AgGa3As2Se2 (P-4m2) by G0W0 from r2SCAN (with r2SCAN's spin-orbit coupling added) -> theoretical least direct gap by G0W0 with spin-orbit coupling 0.90 eV, theoretical excess of the least direct gap over the band gap by G0W0 with spin-orbit coupling 0.00 eV
AlB2-type ytterbium diboride(0001) slab, outermost layer half a plane of Yb, subsurface 2 B by r2SCAN -> outer atoms move out from slab middle (Yb) -0.09 Å
amorphous Si76B24 oxynitride with 76% N by r2SCAN+rVV10 (remark: a learned potential made the glass) -> electronic dielectric constant 3.65, static dielectric constant 7.30
Cu5PuBr12 (C2/m) by r2SCAN+rVV10 -> nearest neighbours (Cu–Br) 2.44 Å, nearest neighbours (Pu–Br) 2.79 Å
ZnSc2O4 (Fd-3m), Mg on Sc's site by r2SCAN with HSE06 band edges (remark: further charges may be stable) -> unpaired electrons (charge 0) 1, unpaired electrons (charge -1) 0.00
Na5TlBr6 (C2/m) by r2SCAN+rVV10 -> mean Bader charge (Na) 0.88 e, mean Bader charge (Tl) 0.64 e, mean Bader charge (Br) -0.84 e
In5Al3N4As4 (R3m) by MS-B86bl -> theoretical band gap 0.00 eV
MAX-phase V2GeC by vdW-DF-cx -> elastic constant C33 299 GPa, elastic constant C44 163 GPa, elastic constant C66 86.1 GPa
Mg3NiPt2In3 (P-62m) by r2SCAN -> quadrupole coupling size (Ni) 12.2 MHz, highest NQR line (Ni) 6.08 MHz, field gradient Vzz (In) -7.35 ×10²¹ V/m², field gradient's asymmetry (In) 0.47, quadrupole coupling size (In) 137 MHz, highest NQR line (In) 22.5 MHz
K5Pr4Si4O16F (I-4), 300 K by r2SCAN -> median free path (heat carriers) 30 nm, median speed (heat carriers) 2.9 km/s, median lifetime (heat carriers) 6.7 ps
BaCuPu2N4 (Cmcm) by r2SCAN -> mean Bader charge (Ba) 1.38 e, mean Bader charge (Cu) 0.59 e, mean Bader charge (Pu) 2.02 e, mean Bader charge (N) -1.50 e
Sc4Ti3O12 (P1), 300 K by r2SCAN -> lattice thermal conductivity 2.8 W/(m K), isotopically pure lattice thermal conductivity 2.8 W/(m K), lattice thermal conductivity in 100 nm grains 2.4 W/(m K), lattice thermal diffusivity 0.96 mm²/s, isochoric heat capacity 2.89 MJ/(m³ K), heat capacity weighted anharmonic linewidth percent of frequency 4.9
LaGa3(BO3)4 (R32) by r2SCAN -> distance to the next valence band 0.29 eV
FeNiIr2 (I-4m2) by r2SCAN -> bulk modulus 271 GPa
Ta2CuB2 (Pmmn) by r2SCAN -> density 13.00 g/cm³, energy above competing phases 37 meV/atom, cohesive energy 7.11 eV/atom, states at Fermi level 0.22 per eV per atom
CaFeOSe(010) slab (Cmc2_1), outermost layer Ca, subsurface Se, from the bulk band edges by r2SCAN -> surface electron affinity 2.08 eV
Ba3Zn2Ga3 (C2/m) by r2SCAN -> plasma frequency 2.99 eV, rms Fermi velocity 4.30 ×10⁵ m/s, resistivity times mean free path 26.1 ×10⁻¹⁶ Ω m², lowest plasma frequency 1.93 eV, highest plasma frequency 4.08 eV, resistivity times mean free path along best axis 15.8 ×10⁻¹⁶ Ω m²
Ag3SiF7 (Cm) by r2SCAN -> static dielectric constant 9.8
ZrTi2AgC (P4/mmm) by r2SCAN -> volume 16.0 Å³/atom
La3Al5O12 (Ia-3d) by Boltzmann equation in r2SCAN -> share of the lattice thermal conductivity that is tunnelling between modes at 300 K by the Boltzmann equation in r2SCAN 12.80 %, ratio of the best direction's lattice thermal conductivity to the worst's at 300 K by the Boltzmann equation in r2SCAN 1.00, lattice thermal conductivity in its worst direction at 300 K by the Boltzmann equation in r2SCAN 7.52 W/(m K), mean width of the phonons, as a share of their frequency, at 300 K by the Boltzmann equation in r2SCAN 1.40 %, mean lattice thermal conductivity at 300 K by the Boltzmann equation in r2SCAN 7.52 W/(m K), mean lattice thermal conductivity in r2SCAN at 300 K in grains of 20 nm 2.41 W/(m K)
MgZnS2 (P-4m2), interstitial Au by r2SCAN, against HSE06's band edges -> defect's donor level, below the conduction-band bottom 1.05 eV, defect's acceptor level, above the valence-band top 2.87 eV, defect's deepest level, from the nearer band edge 1.05 eV
TmCoSi2 (Cmcm) by r2SCAN -> superconducting temperature at other mu star without 4f moments (0.10) 1.6 K, superconducting temperature at other mu star without 4f moments (0.16) 0.37 K
nickel diselenite (Pbcn) by r2SCAN+U -> nearest neighbours (Se–O) 1.67 Å, nearest neighbours (Ni–O) 2.06 Å
Sn3S2Te (P-3m1) by PBEsol -> lowest optical phonon at the zone centre (negative if imaginary) 11.72 cm⁻¹
magnesium selenate (Cmcm) by r2SCAN -> electron Frohlich coupling 2.17, electron polaron binding 147 meV, electron polaron mass 0.80 m_e, hole Frohlich coupling 4.78, hole polaron binding 342 meV, mean longitudinal polar phonon 66 meV
Y2BeO4 (Pnma) by r2SCAN -> static dielectric constant 13.1
lithium gadolinium tungstate (P2/c) by r2SCAN -> sizes of spin moments (with spin-orbit coupling, Gd) 6.82 μB
Mg2Si2AsP3 (C2) by r2SCAN -> shear modulus 36.3 GPa, Young's modulus 93.8 GPa, Poisson ratio 0.29, density 2.64 g/cm³, hydrostatic bulk modulus 74.7 GPa, universal anisotropy index 1.2
HfNb2Mn (Immm) by r2SCAN -> electrons per atom (filled shells, Hf 5d) 3.0, band centre from the Fermi level (filled shells, Hf 5d) -1.91 eV, electrons per atom (filled shells, Nb 4d) 4.3, band centre from the Fermi level (filled shells, Nb 4d) -1.91 eV, electrons per atom (filled shells, Mn 3d) 6.0, band centre from the Fermi level (filled shells, Mn 3d) -1.28 eV
Ti4Fe3Pd4Sn4 (P-43m), double counting: fixed, bands: r2scan, kelvin: 600 by r2SCAN+DMFT at 600 K with a fixed double counting -> magnetic ions' share of the states at the poorer edge of the gap by DMFT, taken as 0 if there is no gap or a wide band sets it 0.00 %
Hf2Ga on AlN(000-1) by r2SCAN with HSE06 band edges (remark: this method failed its lab check) -> electron barrier 1.68 eV, hole barrier 3.92 eV
Hf3O3N2 (Cm), hafnium-site vacancy, Wyckoff position 2a at (0.06, 0, 0.69), chemical potentials most favourable to the defect by r2SCAN with HSE06 band edges -> formation energy with Fermi level at valence band top (charge +3) 4.99 eV, formation energy with Fermi level at valence band top (charge +2) 5.29 eV, formation energy with Fermi level at valence band top (charge +1) 6.46 eV, formation energy with Fermi level at valence band top (charge -2) 12.38 eV, formation energy with Fermi level at valence band top (charge -3) 13.89 eV, formation energy with Fermi level at valence band top (charge -4) 15.81 eV